Computed values

YPd₄Au (F4̄3m, no. 216); DFT (r2SCAN); conventional cell volume 416.4 Å³; number of atoms in the cell 24; volume per atom 17.35 Å³
RbSrSb (P63/mmc); MACE-MPA-0 (machine-learned potential); conventional cell volume 221.5 Å³; number of formula units Z 2
BaSnO₂ (P4mm, no. 99); rev-vdW-DF2; conventional cell volume (4 atoms) 73.21 Å³; volume per atom 18.30 Å³
Sc₆FeCu₅ (Immm, no. 71); DFT (r2SCAN); conventional cell volume (Z = 2) 402.7 Å³
beta1-K₂UF₆; hybrid DFT (HSE06); conventional cell volume 140.8 Å³; number of formula units Z 1
MgCdSc3Ag (I4/mmm); DFT-PBEsol; conventional cell volume 500.4 Å³; number of formula units Z 4
cubic BaZrO3 (Pm-3m); DFT (r2SCAN); conventional cell volume 74.35 Å³; number of formula units Z 1
Li3YBr4Cl2 (C2); r²SCAN+rVV10; conventional cell volume (Z = 2) 483.4 Å³
AgRu (Pmma, no. 51); MACE-MPA-0 (machine-learned potential); conventional cell volume (Z = 2) 63.16 Å³
AgInPb5 (P4/mmm); DFT-PBEsol; conventional cell volume (Z = 1) 203.2 Å³; volume per atom 29.03 Å³
CuAlSe2 (Pmc21); HSE06+D3; conventional cell volume (8 atoms) 167.8 Å³
CsBiS₂ (R3m, no. 160); PET-OMat-S (machine-learned potential); conventional cell volume (hexagonal axes, 12 atoms) 375.6 Å³
Ag₂CuTaSe₄ (P4̄2m, no. 111); DFT-PBE; conventional cell volume (8 atoms) 225.7 Å³; volume per atom 28.21 Å³
RuCoNi (P3m1, no. 156); DFT-PBE; conventional cell volume (Z = 1) 36.16 Å³; volume per atom 12.05 Å³
Cd₂SSe (P4/mmm, no. 123); DFT-PBEsol; conventional cell volume 84.33 Å³; number of formula units Z 1
NiHgF₃ (Pm3̄m, no. 221); DFT-PBE; conventional cell volume 68.53 Å³; number of atoms in the cell 5
BaCa (P4/mmm, no. 123); hybrid DFT (HSE06); conventional cell volume 112.2 Å³; number of formula units Z 1
BaAsH (P2₁/m, no. 11); PET-OMat-S (machine-learned potential); conventional cell volume (6 atoms) 161.0 Å³
LiC2S2 (C2/m); optB88-vdW; conventional cell volume (20 atoms) 361.2 Å³
Hf5TaGe4 (P4/m); DFT (r2SCAN); conventional cell volume 182.9 Å³; number of atoms in the cell 10
HoMnO₃ (P6₃cm, no. 185); r²SCAN+D3; conventional cell volume (Z = 6) 362.7 Å³
CaSn(CO₃)₂ (Pbca, no. 61); DFT (r2SCAN); conventional cell volume (Z = 8) 1022 Å³
Ni₅BiIn₉ (P31m, no. 157); HSE12s; conventional cell volume 297.8 Å³; number of atoms in the cell 15; volume per atom 19.85 Å³
Au₈Ag₂InGa (C2/m, no. 12); DFT-PBEsol; conventional cell volume (24 atoms) 411.3 Å³
AuCrGeTe₅ (Pm, no. 6); r²SCAN+rVV10; conventional cell volume 443.8 Å³; number of atoms in the cell 16
TaP (Pnma, no. 62); DFT (LDA); conventional cell volume 123.7 Å³; number of atoms in the cell 8
BiCdO₂Cl (P2₁/m, no. 11); vdW-DF2; conventional cell volume (10 atoms) 212.9 Å³; volume per atom 21.29 Å³
YLuAl6O12 (P1); DFT (r2SCAN); conventional cell volume (20 atoms) 218.2 Å³
Cu6FeO8 (Fm-3m); r²SCAN+U; conventional cell volume 743.4 Å³; number of formula units Z 4
NaInCl₄ (R3̄m, no. 166); DFT-PBE; conventional cell volume (hexagonal axes) 450.7 Å³; number of formula units Z 3
AgCd2GaS4 (Pmn21); r²SCAN0; conventional cell volume 373.4 Å³; number of atoms in the cell 16
Ti₃O₅ (C2/m, no. 12); DFT (r2SCAN); conventional cell volume (16 atoms) 170.2 Å³